Simulation summary

Li4(PO4)F (P-1)
functional: r2SCAN meta-GGA
conventional cell volume (20 atoms): 196.2 Å³

LiAuF4 (I4/mcm)
functional: r2SCAN+D3(BJ)
unit-cell volume: 289.1 Å³
number of atoms in the cell: 24

Sr2SnTiO6 (Fm-3m)
functional: RPBE
volume of the unit cell (Z = 4): 535.1 Å³

K4TeSe2 (R-3m)
functional: r2SCAN+rVV10
unit cell volume (hexagonal axes): 761.2 Å³
number of formula units Z: 3

HfTi3N4 (Pm-3m)
functional: r2SCAN meta-GGA
unit cell volume (8 atoms): 80.96 Å³

VH (Cccm)
functional: DFT-LDA
unit cell volume (Z = 4): 60.20 Å³

GaBNAs (P-6m2)
functional: PBE+D3(BJ)
volume of the conventional unit cell (4 atoms): 63.63 Å³

Tl5S2Br (P3m1)
functional: r2SCAN+rVV10
volume of the unit cell (8 atoms): 249.5 Å³

niobium arsenide (Pnma)
functional: r2SCAN meta-GGA
unit cell volume: 144.6 Å³
number of atoms in the cell: 8

Ba2Sn (Pnma)
functional: r2SCAN meta-GGA
cell volume V: 532.9 Å³
number of atoms in the cell: 12

BaLa2ZnO5 (I4/mcm)
functional: r2SCAN meta-GGA
conventional cell volume (Z = 4): 552.6 Å³
volume per atom: 15.35 Å³

La2TiMoN4 (P-6m2)
functional: PET-MAD-S 1.6 (machine-learned potential)
unit cell volume (Z = 1): 103.1 Å³
volume per atom: 12.88 Å³

VNb4 (R-3m)
functional: PET-OMAD-S (machine-learned potential)
cell volume V (hexagonal axes): 250.0 Å³
number of formula units Z: 3

ordered In0.5Al0.5As0.75Sb0.25 (R3m)
functional: DFT (PBEsol)
unit cell volume (hexagonal axes): 645.2 Å³
number of atoms in the cell: 24
volume per atom: 26.88 Å³

SrAlO2F (P1)
functional: r2SCAN meta-GGA
cell volume: 1157 Å³
number of formula units Z: 16

Ba4P (Fdd2)
functional: r2SCAN+rVV10
volume of the unit cell: 2147 Å³
number of atoms in the cell: 40

YBaCuFeO5 (P4mm)
functional: DFT (PBEsol)
cell volume (9 atoms): 112.1 Å³
volume per atom: 12.46 Å³

CaZrNb2O8 (C2)
functional: MACE-MPA-0 (machine-learned potential)
unit cell volume: 294.7 Å³
number of atoms in the cell: 24

VRuPt (Cmmm)
functional: r2SCAN meta-GGA
unit-cell volume: 167.4 Å³
number of formula units Z: 4

Ru2VO5 (P2_1/c)
functional: r2SCAN+U
cell volume V: 654.7 Å³
number of formula units Z: 8

Ba3Ti2SnO9 (Amm2)
functional: DFT (PBE)
unit cell volume: 411.5 Å³
number of atoms in the cell: 30

Rb2MgCdF6 (Fm-3m)
functional: DFT (PBEsol)
unit cell volume: 603.1 Å³
number of formula units Z: 4
volume per atom: 15.08 Å³

BiNbSe4 (P2_1/c)
functional: r2SCAN+rVV10
cell volume V (Z = 8): 1290 Å³

WSn3S6Te2 (P3m1)
functional: r2SCAN+rVV10
cell volume (Z = 1): 280.9 Å³